Computed values

- cubic Fe1 Ga1 Ru1 Ta1 (F-43m, cubic): DFT (r2SCAN) constant-volume heat capacity (Cv, 50 K) 16.4 J/(mol K), constant-volume heat capacity (Cv, 100 K) 53.6 J/(mol K), constant-volume heat capacity (Cv, 200 K) 84.0 J/(mol K), constant-volume heat capacity (Cv, 298 K) 92.0 J/(mol K), constant-volume heat capacity (Cv, 600 K) 97.6 J/(mol K), constant-volume heat capacity (Cv, 1000 K) 99.2 J/(mol K)
- tetragonal Au1 Sc4 Zn3 (P4/mmm, tetragonal): DFT (r2SCAN) formation energy relative to the convex hull 4 meV/atom, cohesive energy 3.52 eV atom⁻¹, density of states at the Fermi level 0.69 per eV per atom, band value of the electronic specific heat coefficient 13.04 mJ/(mol K²), ρ_calc 6.37 g/cm³, spin-orbit-corrected formation energy per atom -0.535 eV atom⁻¹
- orthorhombic ordered Hf0.25Ti0.75N (Pmm2, orthorhombic): PBEsol+DMFT coefficient of the T-linear term in the electronic heat capacity 1.706 mJ/(mol K²)
- tetragonal Ge2 La1 Mg2 (P4/mmm, tetragonal): DFT (r2SCAN) formation energy relative to the convex hull 16 meV/atom, cohesive energy 3.65 eV atom⁻¹, density of states at the Fermi level 0.32 per eV per atom, band value of the electronic specific heat coefficient 3.75 mJ/(mol K²), ρ_calc 4.92 g/cm³